First-principles data

1. Sc4Nb2C3O3 (space group P-3m1): the RPA on the bulk modulus (on r²SCAN's orbitals) RPA bulk modulus 218 GPa